Q: What does r2SCAN give for monoclinic NiRu₃As₈ (P2/m, monoclinic)?
A: The interband ε_2 at 0.5 eV is 16, the interband ε_2 at 0.75 eV is 12, the interband ε_2 at 1 eV is 6.7, the interband ε_2 at 1.25 eV is 7.7, the interband ε_2 at 1.5 eV is 11 and the interband ε_2 at 2 eV is 13.

Q: What does r2SCAN give for hexagonal NbCoB₄ (P6/mmm, hexagonal)?
A: The interband ε_2 at 0.5 eV is 55, the interband ε_2 at 0.75 eV is 48, the interband ε_2 at 1 eV is 37, the interband ε_2 at 1.25 eV is 33, the interband ε_2 at 1.5 eV is 30 and the interband ε_2 at 2 eV is 22.

Task: estimate the r2SCAN result for tetragonal CaRh₄In₃ (P4/mmm, tetragonal).
Answer: interband ε_2 at 0.5 eV 31, interband ε_2 at 0.75 eV 25, interband ε_2 at 1 eV 29, interband ε_2 at 1.25 eV 26, interband ε_2 at 1.5 eV 26 and interband ε_2 at 2 eV 19

Task: estimate the r2SCAN result for BaAg2Ga2 (P4/nmm).
Answer: interband ε_2 at 3 eV 4.9 and interband ε_2 at 5 eV 5.2

Task: estimate the r2SCAN result for orthorhombic Ho₂Ru₃Ge₅ (Ibam, orthorhombic).
Answer: interband ε_2 at 3 eV 16 and interband ε_2 at 5 eV 12

Task: estimate the r2SCAN result for orthorhombic Sc₄SiCSb (Cmcm, orthorhombic).
Answer: interband ε_2 at 0.5 eV 18, interband ε_2 at 0.75 eV 18, interband ε_2 at 1 eV 21, interband ε_2 at 1.25 eV 14, interband ε_2 at 1.5 eV 13 and interband ε_2 at 2 eV 15

Task: estimate the r2SCAN result for La3Pd7Au2 (R-3m).
Answer: interband ε_2 at 3 eV 15 and interband ε_2 at 5 eV 7.7

Q: What does r2SCAN give for orthorhombic In₃Sn₂ (Immm, orthorhombic)?
A: The interband ε_2 at 0.5 eV is 71, the interband ε_2 at 0.75 eV is 43, the interband ε_2 at 1 eV is 40, the interband ε_2 at 1.25 eV is 39, the interband ε_2 at 1.5 eV is 37 and the interband ε_2 at 2 eV is 22.

Task: estimate the r2SCAN result for hexagonal Y₄In₅ (P6₃/mcm, hexagonal).
Answer: interband ε_2 at 0.5 eV 96, interband ε_2 at 0.75 eV 53, interband ε_2 at 1 eV 44, interband ε_2 at 1.25 eV 34, interband ε_2 at 1.5 eV 26 and interband ε_2 at 2 eV 21

Task: estimate the r²SCAN+rVV10 result for RhSe (Cmcm).
Answer: interband ε_2 at 0.5 eV 27, interband ε_2 at 0.75 eV 19, interband ε_2 at 1 eV 19, interband ε_2 at 1.25 eV 18, interband ε_2 at 1.5 eV 13 and interband ε_2 at 2 eV 10

Q: What does r2SCAN give for cubic CrFe₁₂Ge₃ (Pm3̄m, cubic)?
A: The interband ε_2 at 0.5 eV is 73, the interband ε_2 at 0.75 eV is 37, the interband ε_2 at 1 eV is 27, the interband ε_2 at 1.25 eV is 25, the interband ε_2 at 1.5 eV is 29 and the interband ε_2 at 2 eV is 30.

Task: estimate the r²SCAN+rVV10 result for monoclinic HfTa₂Se₆ (C2/m, monoclinic).
Answer: interband ε_2 at 0.5 eV 6.2, interband ε_2 at 0.75 eV 6.0, interband ε_2 at 1 eV 8.7, interband ε_2 at 1.25 eV 15, interband ε_2 at 1.5 eV 15 and interband ε_2 at 2 eV 8.9

Task: estimate the r2SCAN result for tetragonal Sc₂MoMn (P4mm, tetragonal).
Answer: interband ε_2 at 0.5 eV 51, interband ε_2 at 0.75 eV 47, interband ε_2 at 1 eV 47, interband ε_2 at 1.25 eV 39, interband ε_2 at 1.5 eV 30 and interband ε_2 at 2 eV 19

Q: What does r2SCAN give for tetragonal Zr₈C₄O (P4̄m2, tetragonal)?
A: The interband ε_2 at 0.5 eV is 47, the interband ε_2 at 0.75 eV is 34, the interband ε_2 at 1 eV is 28, the interband ε_2 at 1.25 eV is 23, the interband ε_2 at 1.5 eV is 18 and the interband ε_2 at 2 eV is 13.

Q: What does r2SCAN give for tetragonal BaPdSn₂Si (I4mm, tetragonal)?
A: The interband ε_2 at 0.5 eV is 63, the interband ε_2 at 0.75 eV is 41, the interband ε_2 at 1 eV is 31, the interband ε_2 at 1.25 eV is 14, the interband ε_2 at 1.5 eV is 13 and the interband ε_2 at 2 eV is 20.

Task: estimate the r2SCAN result for hexagonal TiNbInC (P6̄m2, hexagonal).
Answer: interband ε_2 at 3 eV 17 and interband ε_2 at 5 eV 13

Task: estimate the r2SCAN result for MgIr3B (R-3m).
Answer: interband ε_2 at 0.5 eV 33, interband ε_2 at 0.75 eV 44, interband ε_2 at 1 eV 47, interband ε_2 at 1.25 eV 48, interband ε_2 at 1.5 eV 34 and interband ε_2 at 2 eV 18

Q: What does r2SCAN give for TiWAs4 (Cm)?
A: The interband ε_2 at 0.5 eV is 24, the interband ε_2 at 0.75 eV is 17, the interband ε_2 at 1 eV is 15, the interband ε_2 at 1.25 eV is 16, the interband ε_2 at 1.5 eV is 19 and the interband ε_2 at 2 eV is 23.

Task: estimate the r2SCAN result for CrRh2Pd (R-3m).
Answer: interband ε_2 at 3 eV 17 and interband ε_2 at 5 eV 5.8

Q: What does r2SCAN give for orthorhombic ScPd₅Au₆ (Immm, orthorhombic)?
A: The interband ε_2 at 3 eV is 13 and the interband ε_2 at 5 eV is 5.6.

Q: What does r2SCAN give for orthorhombic Ag₆AuZn (Amm2, orthorhombic)?
A: The interband ε_2 at 3 eV is 2.0 and the interband ε_2 at 5 eV is 3.9.

Q: What does r2SCAN give for tetragonal Hf₃ZrPd₂ (P4mm, tetragonal)?
A: The interband ε_2 at 0.5 eV is 31, the interband ε_2 at 0.75 eV is 33, the interband ε_2 at 1 eV is 31, the interband ε_2 at 1.25 eV is 27, the interband ε_2 at 1.5 eV is 25 and the interband ε_2 at 2 eV is 30.

Q: What does r2SCAN give for NbWMo2 (Fm-3m)?
A: The interband ε_2 at 3 eV is 22 and the interband ε_2 at 5 eV is 22.

Task: estimate the r2SCAN result for NbNiAu (P-6m2).
Answer: interband ε_2 at 0.5 eV 30, interband ε_2 at 0.75 eV 27, interband ε_2 at 1 eV 24, interband ε_2 at 1.25 eV 21, interband ε_2 at 1.5 eV 25 and interband ε_2 at 2 eV 36